hexagonal Sn₂IrHf₆ (P-62m)
functional: DFT-r2SCAN
hafnium 5d density of states at the Fermi energy per eV per hafnium atom: 0.76
iridium 5d density of states at the Fermi energy per eV per iridium atom: 0.30
tin 5s density of states at the Fermi energy per eV per tin atom: 0.011
tin 5p density of states at the Fermi energy per eV per tin atom: 0.17

monoclinic Ga₃AuSc₆ (P2₁/m)
functional: DFT-r2SCAN
scandium 3d density of states at the Fermi energy per eV per scandium atom: 0.77
gold 5d density of states at the Fermi energy per eV per gold atom: 0.071
gallium 4s density of states at the Fermi energy per eV per gallium atom: 0.017
gallium 4p density of states at the Fermi energy per eV per gallium atom: 0.22

cubic Fe₃Mn (Fm-3m)
functional: DFT-r2SCAN
manganese 3d density of states at the Fermi energy per eV per manganese atom: 0.78
iron 3d density of states at the Fermi energy per eV per iron atom: 0.74

La2Pd6SnB (R-3m)
functional: DFT-r2SCAN
lanthanum 5d density of states at the Fermi energy per eV per lanthanum atom: 0.86
lanthanum 4f density of states at the Fermi energy per eV per lanthanum atom: 0.087
palladium 4d density of states at the Fermi energy per eV per palladium atom: 0.37
tin 5s density of states at the Fermi energy per eV per tin atom: 0.018
tin 5p density of states at the Fermi energy per eV per tin atom: 1.42
boron 2p density of states at the Fermi energy per eV per boron atom: 0.41

monoclinic Sc₆GeSb₂Te₃ (C2/m)
functional: DFT-r2SCAN
tellurium 5p density of states at the Fermi energy per eV per tellurium atom: 0.064

cubic ZnAg₄La (F-43m)
functional: DFT-r2SCAN
lanthanum 5d density of states at the Fermi energy per eV per lanthanum atom: 0.91
lanthanum 4f density of states at the Fermi energy per eV per lanthanum atom: 0.20
silver 4d density of states at the Fermi energy per eV per silver atom: 0.055
zinc 3d density of states at the Fermi energy per eV per zinc atom: 0.003

orthorhombic WNb (Cmmm)
functional: DFT-r2SCAN
niobium 4d density of states at the Fermi energy per eV per niobium atom: 0.55
tungsten 5d density of states at the Fermi energy per eV per tungsten atom: 0.43

Ga4Al (P4/mmm)
functional: DFT-r2SCAN
gallium 4s density of states at the Fermi energy per eV per gallium atom: 0.076
gallium 4p density of states at the Fermi energy per eV per gallium atom: 0.33
aluminum 3p density of states at the Fermi energy per eV per aluminum atom: 0.17

trigonal Au₂PtSb₆ (P-31m)
functional: r2SCAN+rVV10
platinum 5d density of states at the Fermi energy per eV per platinum atom: 0.29
gold 5d density of states at the Fermi energy per eV per gold atom: 0.15
antimony 5s density of states at the Fermi energy per eV per antimony atom: 0.069
antimony 5p density of states at the Fermi energy per eV per antimony atom: 0.38

Au2Zn4Sn (P42/mnm)
functional: DFT-r2SCAN
gold 5d density of states at the Fermi energy per eV per gold atom: 0.064
zinc 3d density of states at the Fermi energy per eV per zinc atom: 0.006
tin 5s density of states at the Fermi energy per eV per tin atom: 0.054
tin 5p density of states at the Fermi energy per eV per tin atom: 0.61

tetragonal AlAuTi₂ (P4/mmm)
functional: DFT-r2SCAN
titanium 3d density of states at the Fermi energy per eV per titanium atom: 0.78
gold 5d density of states at the Fermi energy per eV per gold atom: 0.11
aluminum 3p density of states at the Fermi energy per eV per aluminum atom: 0.24

rhombohedral GaTi₆N (R-3)
functional: DFT-r2SCAN
titanium 3d density of states at the Fermi energy per eV per titanium atom: 0.87
gallium 4s density of states at the Fermi energy per eV per gallium atom: 0.004
gallium 4p density of states at the Fermi energy per eV per gallium atom: 0.11
nitrogen 2p density of states at the Fermi energy per eV per nitrogen atom: 0.079

tetragonal Ga₄BeRh₅ (P4/mmm)
functional: DFT-r2SCAN
rhodium 4d density of states at the Fermi energy per eV per rhodium atom: 0.26
gallium 4s density of states at the Fermi energy per eV per gallium atom: 0.038
gallium 4p density of states at the Fermi energy per eV per gallium atom: 0.084

hexagonal PdNi₇ (P-6m2)
functional: DFT-r2SCAN
nickel 3d density of states at the Fermi energy per eV per nickel atom: 1.36
palladium 4d density of states at the Fermi energy per eV per palladium atom: 0.69

orthorhombic Ga₅CuCa₆ (Cmmm)
functional: DFT-r2SCAN
calcium 3d density of states at the Fermi energy per eV per calcium atom: 0.40
copper 3d density of states at the Fermi energy per eV per copper atom: 0.089
gallium 4s density of states at the Fermi energy per eV per gallium atom: 0.046
gallium 4p density of states at the Fermi energy per eV per gallium atom: 0.67

orthorhombic GaPd₅Y₆ (Cmmm)
functional: DFT-r2SCAN
yttrium 4d density of states at the Fermi energy per eV per yttrium atom: 0.71
palladium 4d density of states at the Fermi energy per eV per palladium atom: 0.21
gallium 4s density of states at the Fermi energy per eV per gallium atom: 0.033
gallium 4p density of states at the Fermi energy per eV per gallium atom: 0.73

tetragonal PtIr₃La₂Si₄ (P-4m2)
functional: DFT-r2SCAN
lanthanum 5d density of states at the Fermi energy per eV per lanthanum atom: 0.61
lanthanum 4f density of states at the Fermi energy per eV per lanthanum atom: 0.073
iridium 5d density of states at the Fermi energy per eV per iridium atom: 0.45
platinum 5d density of states at the Fermi energy per eV per platinum atom: 0.27
silicon 3p density of states at the Fermi energy per eV per silicon atom: 0.33

tetragonal Sn₂Mg₂Ca (I4/mmm)
functional: DFT-r2SCAN
calcium 3d density of states at the Fermi energy per eV per calcium atom: 0.28
tin 5s density of states at the Fermi energy per eV per tin atom: 0.053
tin 5p density of states at the Fermi energy per eV per tin atom: 0.36

orthorhombic Al₂CdAu₅ (Immm)
functional: DFT-r2SCAN
gold 5d density of states at the Fermi energy per eV per gold atom: 0.079
cadmium 4d density of states at the Fermi energy per eV per cadmium atom: 0.005
aluminum 3p density of states at the Fermi energy per eV per aluminum atom: 0.38

tetragonal GaPt₅Y₂ (I4mm)
functional: DFT-r2SCAN
yttrium 4d density of states at the Fermi energy per eV per yttrium atom: 0.21
platinum 5d density of states at the Fermi energy per eV per platinum atom: 0.17
gallium 4s density of states at the Fermi energy per eV per gallium atom: 0.13
gallium 4p density of states at the Fermi energy per eV per gallium atom: 0.33

orthorhombic Pd₈HfSb₂ (Immm)
functional: DFT-r2SCAN
hafnium 5d density of states at the Fermi energy per eV per hafnium atom: 0.33
palladium 4d density of states at the Fermi energy per eV per palladium atom: 0.21
antimony 5s density of states at the Fermi energy per eV per antimony atom: 0.049
antimony 5p density of states at the Fermi energy per eV per antimony atom: 0.48

hexagonal NiMnP (P-62m)
functional: DFT-r2SCAN
manganese 3d density of states at the Fermi energy per eV per manganese atom: 0.37
nickel 3d density of states at the Fermi energy per eV per nickel atom: 0.22
phosphorus 3p density of states at the Fermi energy per eV per phosphorus atom: 0.13

La3Co4Ga4 (I-43m)
functional: DFT-r2SCAN
lanthanum 5d density of states at the Fermi energy per eV per lanthanum atom: 0.58
lanthanum 4f density of states at the Fermi energy per eV per lanthanum atom: 0.092
cobalt 3d density of states at the Fermi energy per eV per cobalt atom: 0.68
gallium 4s density of states at the Fermi energy per eV per gallium atom: 0.024
gallium 4p density of states at the Fermi energy per eV per gallium atom: 0.37

tetragonal GaAgBaGe₂ (I-4m2)
functional: DFT-r2SCAN
barium 5d density of states at the Fermi energy per eV per barium atom: 0.15
silver 4d density of states at the Fermi energy per eV per silver atom: 0.044
gallium 4s density of states at the Fermi energy per eV per gallium atom: 0.084
gallium 4p density of states at the Fermi energy per eV per gallium atom: 0.11
germanium 4s density of states at the Fermi energy per eV per germanium atom: 0.024
germanium 4p density of states at the Fermi energy per eV per germanium atom: 0.22